Simulation summary

## Ti$_{8}$CuBi$_{2}$ (space group C2/m, No. 12)
r2SCAN meta-GGA results
calculated electronic band gap: 0.00 eV

## Ca$_{3}$Cu$_{2}$O$_{5}$ (space group Immm, No. 71), (010) slab, d$_{slab}$ = 7.6 Å
HSE06 hybrid DFT results
calculated electronic band gap: 0.36 eV

## CdGe$_{3}$O$_{7}$ (space group P-1, No. 2)
HSE06 hybrid DFT results
calculated electronic band gap: 3.19 eV

## In$_{4}$AlPSb$_{4}$ (space group R3m, No. 160)
HISS results
remark: doubtful
calculated electronic band gap: 0.36 eV

## Li4Cu3NiO7F (space group R3m)
r2SCAN+U results
calculated electronic band gap: 0.26 eV

## Li4BaAs2 (space group R-3m)
HSE06 hybrid DFT results
calculated electronic band gap: 1.25 eV

## MnMo$_{2}$Se$_{4}$S$_{2}$ (space group Cc, No. 9)
HSE06 hybrid DFT results
calculated electronic band gap: 0.56 eV

## ScHfCAs (space group P6$_{3}$mc, No. 186)
HSE06 hybrid DFT results
calculated electronic band gap: 0.00 eV

## Al$_{4}$AsBi$_{3}$ (space group Pmm2, No. 25)
HISS results
calculated electronic band gap: 0.78 eV

## rock-salt SrO (space group Fm-3m), +2.4% shear strain between [001] and [110]
DFT (PBEsol) results
calculated electronic band gap: 3.12 eV
observed: unstrained SrO (Fm-3m): band gap = 5.8 eV

## SrCaTeSe (space group R3m)
HSE06 hybrid DFT results
calculated electronic band gap: 2.41 eV

## Y$_{4}$Hf$_{3}$Zr$_{3}$O$_{18}$ (space group Cm, No. 8), P = 2.5 GPa
GW (G₀W₀@r2SCAN) results
calculated electronic band gap: 4.48 eV

## Sc2S2Te (space group Immm), +4.5% biaxial strain in the (100) plane, other dimensions held
mBJ results
calculated electronic band gap: 1.36 eV

## HfTiMoAg (space group P4mm, No. 99)
r2SCAN meta-GGA results
calculated electronic band gap: 0.00 eV

## MoFe$_{2}$Pt (space group I-4m2, No. 119)
PBEsol+DMFT results
calculated electronic band gap: 0.00 eV

## NaCaSeCl (space group R3m, No. 160), keeping the NaSrSeCl lattice
HSE06 hybrid DFT results
calculated electronic band gap: 3.61 eV